DFT results

AgSi₂Bi₂As (No. 9) by PET-OMAD-S (machine-learned potential) -> K_0 45 GPa
MnReIr₁₀ (No. 12) by MACE-MPA-0 (machine-learned potential) -> atomic volume 14.4 A^3/atom
Cu₂NiSn (No. 59) by r²SCAN -> magnitude of the Ni quadrupole coupling constant 9.51 MHz, highest Ni NQR frequency 5.02 MHz, electric field gradient V_zz at Sn 4.05 ×10²¹ V/m², EFG asymmetry parameter η at the Sn site 0.02
Ra₃HgGe₂O₈ (No. 164) by r²SCAN -> splitting of the top two valence bands 0.00 eV
NaEuAsS₄ (No. 40) by r²SCAN -> Bader volume averaged over Na sites 9.8 Å^3, Bader volume averaged over Eu sites 20.4 Å^3, Bader volume averaged over As sites 14.2 Å^3, Bader volume averaged over S sites 31.0 Å^3
Y₂PtB₁₀ (No. 55) by r²SCAN -> avg. Im ε_inter for λ from 800 to 2500 nm 18
Li2AgSb (F-43m), (331) surface, ending in half a plane of Li over Ag, from the bulk band edges by r²SCAN -> E_vac − E_CBM 2.76 eV
La₂TiPt₄Sn₃ (No. 115) by r²SCAN -> mean net atomic charge of La from Bader analysis 1.62 e, mean net atomic charge of Ti from Bader analysis 1.38 e, mean net atomic charge of Pt from Bader analysis -1.48 e, mean net atomic charge of Sn from Bader analysis 0.44 e
Ta₂NiRh (No. 99) by r²SCAN -> density of states at the Fermi level with spin-orbit coupling 0.47 per eV per atom, binding energy per atom relative to free atoms (SOC included) 6.60 eV atom⁻¹
RbKZnPb (Amm2) by r²SCAN -> number of 6s electrons per lead atom in filled states 1.8, barycentre of the filled part of the Pb 6s band referenced to the valence band edge E_v -8.16 eV, number of 6p electrons per lead atom in filled states 4.0, barycentre of the filled part of the Pb 6p band referenced to the valence band edge E_v -1.17 eV
C15 TaV₂ (No. 227) by PBEsol + SOC -> phonon energy ħω below which 50% of the resistivity ρ(77 K) arises 17 meV
Ca₅Mg₂ (No. 166) by r²SCAN -> DOS at E_F 0.89 per eV per atom
PbFCl-type CaFCl, under biaxial strain of +2.4% in the (001) plane by DD-r2SCANH -> calculated energy band gap 9.24 eV
Ni₂IrAu (No. 123) by r²SCAN -> formation energy from the elements 0.08 eV atom⁻¹
Ba₆SbAs₂P (No. 14) by r2SCAN+rVV10 -> number of 4s electrons per arsenic atom in filled states 1.8, barycentre of the filled part of the As 4s band referenced to the valence band edge E_v -8.66 eV, number of 4p electrons per arsenic atom in filled states 4.9, barycentre of the filled part of the As 4p band referenced to the valence band edge E_v -0.67 eV, number of 3p electrons per phosphorus atom in filled states 5.0, barycentre of the filled part of the P 3p band referenced to the valence band edge E_v -0.87 eV
NbSn4S6Se4 (P3m1) by optB86b-vdW (remark: doubtful: it includes the strain energy of another functional's geometry) -> formation energy from the elements -0.55 eV atom⁻¹